Simulation summary

| formula | space group | method | result |
|---|---|---|---|
| Mg2Zn3O5 | Cm | r2SCAN | unit cell volume 236.6 Å³; number of atoms in the cell 20 |
| Lu2Al3P3S3 | Pmm2 | PBEsol | unit cell volume 268.8 Å³; number of atoms in the cell 11; volume per atom 24.44 Å³ |
| Hf9V11Si10 | Pmm2 | r2SCAN | unit cell volume 467.1 Å³; number of atoms in the cell 30 |
| PbHf4Zr3O16 | P1 | r2SCAN | unit cell volume (24 atoms) 274.3 Å³ |
| Mg3ZnO4 | Pm-3m | LDA | unit cell volume (8 atoms) 72.77 Å³ |
| Ti3Pt3GeSi2 | Imm2 | SevenNet-0 (machine-learned potential) | unit cell volume 312.9 Å³; number of formula units Z 2; volume per atom 17.38 Å³ |
| In3GaN2Sb2 | Cm | HSE06 | unit cell volume 354.1 Å³; number of atoms in the cell 16; volume per atom 22.13 Å³ |
| In2Al3GaTe5Se | Cm | PET-OMAD-S+D3(BJ) (machine-learned potential) | unit cell volume 687.8 Å³; number of atoms in the cell 24; volume per atom 28.66 Å³ |
| B2 ScAl | Pm-3m | LAK | unit cell volume 38.68 Å³; number of atoms in the cell 2 |
| CaRu2As2 | I4/mmm | PBEsol | unit cell volume 177.2 Å³; number of atoms in the cell 10; volume per atom 17.72 Å³ |
| Ce2Co2PbGeH2 | P4mm | PBEsol | unit cell volume (8 atoms) 122.9 Å³ |
| IrO(OH) | Pmn21 | r2SCAN+rVV10 | unit cell volume 66.88 Å³; number of atoms in the cell 8 |
| Pt3AuAl8 | Pm-3m | HSE06 | unit cell volume (Z = 1) 209.1 Å³ |
| Cs2TeCl2Br4 | I4/mmm | PET-OMat-S+D3(BJ) (machine-learned potential) | unit cell volume (18 atoms) 638.6 Å³; volume per atom 35.48 Å³ |
| LiAu2P | I41/amd | r2SCAN+rVV10 | unit cell volume (32 atoms) 630.1 Å³ |
| Sn3PbTe4 | Pm-3m | SevenNet-l3i5 (machine-learned potential) | unit cell volume 268.7 Å³; number of formula units Z 1; volume per atom 33.59 Å³ |
| Ga2Al4O9 | C2/c | HSE06 | unit cell volume 530.4 Å³; number of formula units Z 4 |
| Au2SO4 | C222 | r2SCAN | unit cell volume 208.5 Å³; number of atoms in the cell 14 |
| Pb6S5Se | P2/m | MACE-MPA-0 (machine-learned potential) | unit cell volume (12 atoms) 333.1 Å³ |
| CdHgTe2 | R3m | r2SCAN+rVV10 | unit cell volume (hexagonal axes) 832.1 Å³; number of formula units Z 6 |
| Hf3Rh3Si2Ge | P-6 | PBE | unit cell volume 144.5 Å³; number of atoms in the cell 9 |
| TaNbRu3 | Cmcm | r2SCAN | unit cell volume 312.5 Å³; number of formula units Z 4 |
| YBi2ScO8 | C2/c | r2SCAN+rVV10 | unit cell volume (48 atoms) 616.8 Å³ |
| LaRuSn3 | I4mm | rMS-RPBEl | unit cell volume (10 atoms) 250.4 Å³; volume per atom 25.04 Å³ |
| Na2BeO2 | P21/c | r2SCAN | unit cell volume 465.6 Å³; number of formula units Z 8 |
| CsLi2Cl2I | P21/m | PET-MAD-S 1.6 (machine-learned potential) | unit cell volume 376.0 Å³; number of atoms in the cell 12; volume per atom 31.33 Å³ |
| Pd3Si | Pnma | r2SCAN | unit cell volume (16 atoms) 232.5 Å³; volume per atom 14.53 Å³ |
| Li2ZnBr2I2 | P1 | HSE06 | unit cell volume 223.4 Å³; number of atoms in the cell 7; volume per atom 31.92 Å³ |
| Sr2ThC6 | C2/c | r2SCAN+rVV10 | unit cell volume 641.9 Å³; number of atoms in the cell 36 |
| NbP | I41md | optB88-vdW | unit cell volume 130.0 Å³; number of atoms in the cell 8 |
| hexagonal W2N3 | - | r2SCAN | unit cell volume (Z = 2) 115.3 Å³; volume per atom 11.53 Å³ |
| MoP | P-6m2 | r2SCAN+rVV10 | unit cell volume 28.67 Å³; number of atoms in the cell 2; volume per atom 14.33 Å³ |